r2SCAN+DMFT at 600 K with a fixed double counting predicts that Ti4V4Fe15Si9 [F-43m, cubic] (double counting: fixed, bands: r2scan, kelvin: 600) has a sensitivity of the electrical resistivity to a factor-of-ten decrease in the assumed scattering rate of 35 % and a paramagnetic DMFT electronic thermal conductivity at 600 K of 4.7 W m-1 K-1.